Simulation summary

Q: What does HSE06 give for a (1 1 0) slab of Nb8BaO14 (Pbam) (terminated by Ba2O2 over Nb, from the bulk band edges)?
A: The E_vac − E_CBM is 2.35 eV.

Q: What does r2SCAN give for the (0001) surface of B6As (R-3m) (ending in 3 B over As, from the bulk band edges)?
A: The E_vac − E_CBM is 3.73 eV.

Q: What does HSE06 give for a (1 0 1) slab of Ca4SrSe5 (C2/m) (terminated by Ca4SrSe5 over Ca4SrSe5, from the bulk band edges)?
A: The E_vac − E_CBM is 2.17 eV.

Task: estimate the HSE06 result for a (0 0 1) slab of Te2O5 (P21) (terminated by O over Te, from the bulk band edges).
Answer: E_vac − E_CBM 5.09 eV